Simulation summary

C15 TiFe2 (Fd-3m) was studied in PBE, where its magnetic moment equals 0.93 Bohr magnetons per atom. Within r2SCAN, AgNbS2 (P63/mmc) is found to have a magnetic moment of 0.00 Bohr magnetons per atom. Within r2SCAN, V4MoO13 (Pm) is found to have a magnetic moment of 0.00 Bohr magnetons per atom. Within r2SCAN, Ba2P7I (P2_1/m, no. 11) is found to have a magnetic moment of 0.00 Bohr magnetons per atom. Cu2Zn2O3 (C2, no. 5) was studied in r2SCAN, where its magnetic moment equals 0.00 Bohr magnetons per atom. Li2Mn(OH)6 (R3, no. 146) was studied in r2SCAN+rVV10 (remark: the magnetic order is undecided), where its magnetic moment equals 0.20 Bohr magnetons per atom. Within r2SCAN+rVV10, K3SbSe3S (R3c, no. 161) is found to have a magnetic moment of 0.00 Bohr magnetons per atom. LiCoTi2O6 (R3, no. 146) was studied in r2SCAN+rVV10, where its magnetic moment equals 0.00 Bohr magnetons per atom. Na2TeO3 (sodium tellurite) (P2_1, no. 4) was studied in r2SCAN, where its magnetic moment equals 0.00 Bohr magnetons per atom. Within r2SCAN, cinnabar HgTe (P3121) is found to have a magnetic moment of 0.00 Bohr magnetons per atom. Within r2SCAN, K2PtCl3F (Amm2) is found to have a magnetic moment of 0.00 Bohr magnetons per atom. La3Mg3Ni2Al (P-62m) was studied in r2SCAN, where its magnetic moment equals 0.00 Bohr magnetons per atom. Within r2SCAN, RbO3 (rubidium ozonide) (P2_1, no. 4) is found to have a magnetic moment of 0.00 Bohr magnetons per atom. IrBr2F4 (C2/m, no. 12) was studied in r2SCAN, where its magnetic moment equals 0.00 Bohr magnetons per atom. Bi2TiO5 (I4mm, no. 107) was studied in r2SCAN+rVV10, where its magnetic moment equals 0.00 Bohr magnetons per atom. K2LaAuTe3 (P6_3/mmc, no. 194) was studied in PBE, where its magnetic moment equals 0.00 Bohr magnetons per atom. Within r2SCAN+rVV10, BaIr2P2 (I4/mmm, no. 139) is found to have a magnetic moment of 0.00 Bohr magnetons per atom. Cs3LuI6 (C2, no. 5) was studied in r2SCAN+rVV10, where its magnetic moment equals 0.00 Bohr magnetons per atom. Li2Cu (Ibam, no. 72) was studied in r2SCAN+rVV10, where its magnetic moment equals 0.00 Bohr magnetons per atom. Within r2SCANh, Be3As2 (I-42d) is found to have a magnetic moment of 0.00 Bohr magnetons per atom. Na4P2S6 (C2/m) was studied in r2SCAN+rVV10, where its magnetic moment equals 0.00 Bohr magnetons per atom. Within r2SCAN, Ba3MgMn2O6 (C2, no. 5) is found to have a magnetic moment of 0.00 Bohr magnetons per atom. Within HSE06, Al(CO3)(OH)·H2O (Pc) is found to have a magnetic moment of 0.00 Bohr magnetons per atom. Within r2SCAN+rVV10, Fe5GeTe2 (I4/mmm, no. 139) is found to have a magnetic moment of 1.62 Bohr magnetons per atom. Within r2SCAN, NaNi2O4 (Pm, no. 6) (remark: the magnetic order is undecided) is found to have a magnetic moment of 0.14 Bohr magnetons per atom. Ba5Ga (P4/mmm, no. 123) was studied in r2SCAN, where its magnetic moment equals 0.01 Bohr magnetons per atom. Rh3PbB2 (P6/mmm) was studied in r2SCAN+rVV10, where its magnetic moment equals 0.00 Bohr magnetons per atom. Within r2SCAN+rVV10, CoCl2 (cobalt chloride) (P2_1/c, no. 14) is found to have a magnetic moment of 0.00 Bohr magnetons per atom. Within r2SCAN, Na2AuAs (P3_121, no. 152) is found to have a magnetic moment of 0.00 Bohr magnetons per atom. Within r2SCAN, SrGaSi (P6_3/mmc, no. 194) is found to have a magnetic moment of 0.00 Bohr magnetons per atom. Y2Mg4Cd2Te (I4/mmm, no. 139) was studied in r2SCAN (remark: the magnetic order is undecided), where its magnetic moment equals 0.15 Bohr magnetons per atom. Within r2SCAN, WMn2Fe2B5 (I4_1/a, no. 88) (remark: the magnetic order is undecided) is found to have a magnetic moment of 0.93 Bohr magnetons per atom.